Simulation summary

Crystal	Symmetry	System	Functional	Result
GaBP2	R3m, #160	-	PET-OMAD-S (machine-learned potential)	wavenumber of the lowest-lying optical phonon at the Brillouin zone centre (negative if imaginary) 115.8 cm-1; average linear thermal expansion coefficient at 300 K 4.830 10⁻⁶/K; CTE perpendicular to c at 300 K 6.650 10⁻⁶/K; linear thermal expansivity along c at 300 K 1.191 10⁻⁶/K; mean Gruneisen parameter ⟨γ⟩ (300 K) 0.760; heat capacity C_p at 300 K 77.44 J/(mol K)
Ni3InAs (nickel indium arsenide)	P-6m2, #187	-	PBEsol, quasi-harmonic to first order, at constant pressure, with the electrons' part, if any	PBEsol specific heat at constant pressure at 300 K 123.5 J/(mol K)
BaN2 (barium nitride)	I4/mmm, #139	-	a learned potential, harmonic, at constant volume, on a structure that the potential relaxed and DFT didn't	harmonic vibrational heat capacity at T = 298 K using a machine-learning force field (MLFF) 60.0 J/(mol K)
ordered Hf0.5Zr0.5C	P4/mmm, #123	-	PBEsol	average linear thermal expansion coefficient at 300 K 5.410 10⁻⁶/K; mean Gruneisen parameter ⟨γ⟩ (300 K) 1.595; heat capacity C_p at 300 K 37.86 J/(mol K); S at 298.15 K 35.74 J/(mol K)
LiAt	Fm-3m	temperature: 300	self-consistent phonons (a learned potential corrected by r²SCAN+rVV10, on DFT's structure as the potential relaxed it when warm)	SCPH vibrational entropy S_vib at 300 K (r2SCAN-corrected potential) 91.4 J/(mol K); onset temperature of phonon stability (SCPH, ML potential corrected to r²SCAN) 0.0 K
Ti2Pt2BeSi	P21/m	element: Be	PET-MAD, harmonic (on a structure that the potential relaxed and DFT didn't)	first phononic band gap edge ratio from a machine-learned interatomic potential (upper/lower, 1 when there is no gap) 1.39; zero-point energy from a machine-learned potential 44.6 meV atom⁻¹; vibrational entropy at 298 K from a machine-learning potential 167.4 J/(mol K); harmonic vibrational heat capacity at T = 298 K using a machine-learning force field (MLFF) 130.8 J/(mol K); Be-projected average phonon frequency ⟨ω⟩ (ML potential) 478 cm-1; one-dimensional root-mean-square displacement of beryllium at 298 K (MLIP) 0.086 angstrom
Hf-Be compound Hf3Be	P63/mmc, #194	-	PBEsol	average linear thermal expansion coefficient at 300 K 8.246 10⁻⁶/K; mean Gruneisen parameter ⟨γ⟩ (300 K) 1.244; heat capacity C_p at 300 K 96.76 J/(mol K); S at 298.15 K 150.00 J/(mol K)
NaTlS2 (sodium thallium sulfide)	I4/mcm, #140	element: Na	r²SCAN, harmonic, at constant volume	harmonic heat capacity C_V at 298 K (r2SCAN) 94.8 J/(mol K)